| Crystal | Space group | Functional | Quadrupole resonance frequency of ⁷Li [MHz] | Quadrupole coupling of ⁷Li [MHz] |
|---|---|---|---|---|
| cesium lithium gallium fluoride Cs2LiGaF6 | P-3m1, #164 | r²SCAN | 0.054 | 0.108 |